DFT-PBEsol gives Sr3STe2 (space group P-3m1, No. 164) a shear modulus (VRH average) of 24.96 GPa, an aggregate Young's modulus Y (VRH) of 62.08 GPa, a C11 of 70.55 GPa, a C12 of 21.78 GPa and a C13 of 28.56 GPa. DFT-PBEsol predicts that HfTiO4 (space group P2/c) has a shear modulus (VRH average) of 50.49 GPa, an aggregate Young's modulus Y (VRH) of 139.4 GPa, a VRH Poisson's ratio of 0.381, a longitudinal sound speed in the polycrystalline material of 6.397 km/s and a polycrystalline transverse sound velocity of 2.809 km/s.